Crystal & Space group & Theory & Result \\
\hline
Sr$_2$HfSnO$_6$ (strontium hafnium tin oxide) & Fm$\bar{3}$m, #225 & DFT-PBEsol & conventional cell volume (40 atoms) 542.4 Å³; volume per atom 13.56 Å³ \\
PN$_2$H & R3, #146 & r2SCAN+rVV10 & volume of the unit cell (hexagonal axes) 360.4 Å³; number of formula units Z 9 \\
SrInGeH & P3m1, #156 & DFT (LDA) & cell volume (Z = 1) 82.24 Å³ \\
TlCaIO$_6$ & P$\bar{3}$1c, #163 & DFT (r2SCAN) & conventional cell volume (Z = 2) 251.6 Å³; volume per atom 13.98 Å³ \\